With r2SCAN+rVV10, we obtain for Pt3Rh2Se10 [P-3m1] (remark: metallic, and in good metals electrons carry most of the heat) a Pugh's ratio B/G of 1.87, a longitudinal sound velocity of 3.30 km s⁻¹, a shear sound velocity of 1.84 km s⁻¹, an average sound velocity of 2.05 km s⁻¹, a θD of 224 K and a minimum lattice thermal conductivity of 0.52 W/m·K.
With r2SCAN, we obtain for a random solid solution of Ti0.75Zn0.25NiSb [F-43m, cubic] a mean magnitude of ms(Ti) inside atomic spheres of 0.16 μB.